Computed values

Pd7Cd in Fm-3m
functional: r2SCAN
volume of the conventional unit cell: 494.2 Å³
number of formula units Z: 4

Nb2WSiGe5 in C2
functional: PET-MAD-S 1.6 (machine-learned potential)
cell volume V: 278.1 Å³
number of atoms in the cell: 18

In3ICl2 in Cmcm
functional: r2SCAN+rVV10
cell volume V: 735.8 Å³
number of formula units Z: 4
volume per atom: 30.66 Å³

orthorhombic Ir1 Si1 Y2 in Amm2
functional: PBEsol
cell volume V (Z = 2): 170.3 Å³

tetragonal Hf1 N2 Zr1 in P4/nmm
functional: r2SCAN
unit cell volume: 94.60 Å³
number of formula units Z: 2

tetragonal Pb1 Se2 Sn1 in P4/mmm
functional: PBEsol
cell volume: 109.3 Å³
number of formula units Z: 1

orthorhombic Cd1 Cl3 H3 O1 in Pnma
functional: r2SCAN+rVV10
cell volume V (Z = 4): 527.7 Å³
volume per atom: 16.49 Å³

rhombohedral Na1 S2 Yb1 in R-3m
functional: r2SCAN
volume of the unit cell (hexagonal axes, Z = 3): 263.9 Å³

trigonal Co1 Fe1 Pt1 in P3m1
functional: PBEsol
volume of the unit cell: 37.74 Å³
number of atoms in the cell: 3

Hg4Se3S in P-43m
functional: PET-OMat-S+D3(BJ) (machine-learned potential)
cell volume V: 228.8 Å³
number of formula units Z: 1

orthorhombic Mo1 O6 W1 in Cmcm
functional: PBE
unit cell volume (32 atoms): 462.0 Å³
volume per atom: 14.44 Å³

orthorhombic rubidium triiodide in Cmcm
functional: rev-vdW-DF2
unit cell volume: 741.0 Å³
number of formula units Z: 4